Simulation summary

We ran r2SCAN on Nb7N12 in P-6 and found that its net moment per formula unit is 0.00 μB.